Within r²SCAN+U+rVV10, monoclinic Cu(HSeO3)2·2H2O [P21/c, no. 14] is found to have an antiferromagnetic ordering temperature of 7.3 K, a molecular-field ordering temperature of 16 K, a paramagnetic Curie–Weiss temperature of -16 K, a magnon energy bandwidth of 8.5 meV, a maximum spin wave speed c_max of 5.7 km/s and a velocity of the slowest spin waves of 0.33 km/s.
Within hybrid DFT (HSE06), tetragonal CuAlSe2 [P42/m, no. 84] (biaxially strained by +0.75% in the (001) plane) (remark: without LO-TO splitting) is found to have a highest Γ-point phonon frequency of 440 cm^-1.
triclinic AgNb2F12 [P-1, no. 2] was studied in r²SCAN+rVV10, where its bulk modulus B0 equals 21 GPa.
Within DFT (r2SCAN), HfNi2Pd [P4/mmm] is found to have a Hf 5d PDOS per atom integrated over occupied states of 3.1, a mean energy of the filled hafnium 5d states measured from the Fermi level of -4.00 eV, a Ni 3d PDOS per atom integrated over occupied states of 8.9, a mean energy of the filled nickel 3d states measured from the Fermi level of -2.59 eV, a Pd 4d PDOS per atom integrated over occupied states of 9.2 and a mean energy of the filled palladium 4d states measured from the Fermi level of -4.73 eV.
Within r²SCAN+U, Mg5FeO6 [C2/m] is found to have a conduction-band effective mass of 15.00 m_e.
Within DFT (r2SCAN), ScTaRu2 [Fm-3m] is found to have a shear modulus of 111 GPa, an elastic modulus of 286 GPa, a Poisson's ratio ν of 0.28, a D_calc of 11.2 g/cm^3, a bulk modulus under hydrostatic loading of 220 GPa and a universal elastic anisotropy index of 0.35.
high-pressure cubic PdF2 (1 1 1) was studied in DFT (r2SCAN), where its surface ionization potential equals 6.73 eV.
Pt2Te3 [R-3m] was studied in PBEsol+SOC, where its plasma energy ħω_p equals 3.5 eV, its rms Fermi velocity √⟨v_F²⟩ equals 0.64 ×10⁶ m/s, its ω_log equals 11 meV, its α²F(ω)/ω-weighted RMS phonon energy equals 14 meV, its Eliashberg function moment 2∫ω α²F(ω) dω equals 45 meV² and its phonon energy at which the cumulative electron-phonon coupling λ(ω) reaches half its total equals 12 meV.
monoclinic Zr2GeSi [P21/m, no. 11] was studied in DFT (r2SCAN), where its shear modulus equals 87.4 GPa, its elastic modulus equals 217 GPa, its Poisson's ratio ν equals 0.24, its D_calc equals 6.45 g/cm^3, its bulk modulus under hydrostatic loading equals 140 GPa and its universal elastic anisotropy index equals 0.46.
Within DFT (r2SCAN), orthorhombic Zr3Fe2Co [Cmmm, no. 65] is found to have a Zr 4d PDOS per atom integrated over occupied states of 3.2, a mean energy of the filled zirconium 4d states measured from the Fermi level of -2.16 eV, a Fe 3d PDOS per atom integrated over occupied states of 6.9, a mean energy of the filled iron 3d states measured from the Fermi level of -1.57 eV, a Co 3d PDOS per atom integrated over occupied states of 7.8 and a mean energy of the filled cobalt 3d states measured from the Fermi level of -2.23 eV.
Within r²SCAN+rVV10 with dielectric-dependent hybrid r²SCAN band edges, AlAs(110) on cubic CdS(110) (remark: this method missed its lab check) is found to have a conduction band lineup (film measured from the substrate) of 0.73 eV.
Within r²SCAN+rVV10, CsAg5Te3 [P42/mnm] is found to have a DOS effective mass md* of the conduction band of 0.24 m_e, an effective density of states in the conduction band at 300 K of 3e+18 cm⁻³, a gap to the next-higher conduction band of 0.73 eV, a hole effective mass mp* of 0.50 m_e, a hole DOS mass mdh of 1.2 m_e and a hole effective density of states (Nv) at 300 K of 3.2e+19 cm⁻³.
Within DFT (r2SCAN), cubic Sr2ZnIn [Fm-3m, no. 225] is found to have a shear modulus of 18.1 GPa, an elastic modulus of 45.1 GPa, a Poisson's ratio ν of 0.25, a D_calc of 4.66 g/cm^3, a bulk modulus under hydrostatic loading of 29.8 GPa and a universal elastic anisotropy index of 1.4.
Within DFT (r2SCAN), rhombohedral CuGeAsS [R3m, no. 160] (T = 300 K) is found to have a force from third-order IFCs as % of that from second-order IFCs at classical thermal displacements of 18, a percent of heat-carrying phonon scattering due to four-phonon processes of 14 and a tunnelling contribution as a percentage of thermal conductivity of 1.
tetragonal CoPt2Ni (1 0 0) [I4/mmm, no. 139] (7.5 Å slab) was studied in DFT (r2SCAN), where its net magnetization equals 1.00 μB/atom.
Mg2GeO4 [Fd-3m] was studied in vdW-DF2, where its lowest q = 0 optical phonon frequency ν_opt (minus sign if imaginary) equals 198.4 cm^-1.
Experiment gives Pd2CuSn (cabriite, Pmmm) a density of 11.1 g/cm³. orthorhombic Pd2CuSn [Pmma, no. 51] was studied in DFT (r2SCAN), where its shear modulus equals 32.1 GPa, its elastic modulus equals 89.9 GPa, its Poisson's ratio ν equals 0.40, its D_calc equals 10.7 g/cm^3, its bulk modulus under hydrostatic loading equals 154 GPa and its universal elastic anisotropy index equals 2.2.
Within DFT (r2SCAN), orthorhombic LiAcCd2O4 [Cmcm, no. 63] is found to have a principal component of the electric field gradient at the actinium site of -14.0 ×10²¹ V/m² and an EFG asymmetry parameter η at the Ac site of 0.95.
Within DFT (r2SCAN), monoclinic CaCoSi2 [P21/m, no. 11] is found to have a shear modulus of 68.8 GPa, an elastic modulus of 171 GPa, a Poisson's ratio ν of 0.24, a D_calc of 3.93 g/cm^3, a bulk modulus under hydrostatic loading of 111 GPa and a universal elastic anisotropy index of 0.54.
rhombohedral Mo2V2C3 [R3m, no. 160] (8 GPa) was studied in DFT-PBEsol, where its D(E) averaged from about 0.2 eV below to about 0.2 eV above EF equals 0.557 states/eV per atom.
TiS2 [R-3m] was studied in HSE06+SOC, where its thermopower S (undoped, a direction, 300 K) equals 447 μV K⁻¹, its thermopower S (undoped, a direction, 600 K) equals 225 μV K⁻¹, its thermopower S (undoped, a direction, 900 K) equals 153 μV K⁻¹, its undoped thermopower at 300 K with ∇T along c equals -668 μV K⁻¹, its undoped thermopower at 600 K with ∇T along c equals -470 μV K⁻¹ and its undoped thermopower at 900 K with ∇T along c equals -244 μV K⁻¹.
Within DFT (r2SCAN), wolframite-type MgMoO4 (0 0 1) [P2/c, no. 13] (outermost layer O, subsurface O and MgMo) is found to have a half the trace of the surface stress tensor (tensile positive) of 0.0 N/m.
Within DFT (r2SCAN), orthorhombic BaZn2P2 [Pnma, no. 62] is found to have a DOS effective mass md* of the conduction band of 0.50 m_e, an effective density of states in the conduction band at 300 K of 9e+18 cm⁻³, a gap to the next-higher conduction band of 0.53 eV, a hole effective mass mp* of 0.49 m_e, a hole DOS mass mdh of 0.56 m_e and a hole effective density of states (Nv) at 300 K of 1.1e+19 cm⁻³.
Within SevenNet-l3i5 (machine-learned potential), hexagonal Mg2CoAl [P63/mmc, no. 194] is found to have an elastic stiffness coefficient c44 of 30.99 GPa, a ν (Hill average) of 0.350, a longitudinal wave velocity of the polycrystalline aggregate of 5.901 km/s, an isotropic aggregate VS of 2.834 km/s and a Debye temperature from elastic constants of 370.4 K.
Within r²SCAN+SOC, cubic Nb6FeIr [Pm-3, no. 200] is found to have an orbital magnetic moment of iron with spins along the a axis of 0.060 Bohr magnetons.
Within r²SCAN+SOC, free holes in hexagonal Sr4Ta2O9 [P63/m, no. 176] (remark: The holes are so heavy that they may hop rather than move in bands, which the calculation assumes) is found to have a maximum PF/τ at 300 K of 9.1 ×10¹⁰ W/(m K² s), a maximum PF/τ at 600 K of 8.3 ×10¹⁰ W/(m K² s) and a maximum PF/τ at 900 K of 8.1 ×10¹⁰ W/(m K² s).
monoclinic MnFeS3 [P21/m, no. 11] was studied in hybrid DFT (HSE06), where its theoretical energy band gap equals 0.13 eV.
Within DFT (r2SCAN), orthorhombic HfWO5 [Amm2, no. 38] is found to have a lowest q = 0 optical phonon frequency ν_opt (minus sign if imaginary) of -249.0 cm^-1.
Within DFT (r2SCAN), hexagonal Sc2MnAl3 [P63/mmc, no. 194] is found to have a L* of 79, a color coordinate a* of 0.00, a b* of 4 and a chroma C* of 4.
Co4PdPtNi6 [P3m1] (1 + 1 superlattice) was studied in PBEsol+SOC, where its net magnetization equals 0.95 μB/atom.
Within hybrid DFT (HSE06), triclinic C7H8N6O2S [P-1, no. 2] is found to have a theoretical minimum direct band gap of 2.92 eV and a theoretical Eg (with SOC) of 2.89 eV.
monoclinic Ba2Mg3Ga2 [C2/m, no. 12] was studied in DFT (r2SCAN), where its elastic stiffness C44 equals 21.3 GPa, its elastic stiffness C55 equals 11.9 GPa, its elastic stiffness C66 equals 25.9 GPa, its elastic stiffness C15 equals -2.4 GPa, its elastic stiffness C25 equals -1.9 GPa and its elastic stiffness C35 equals 0.4 GPa.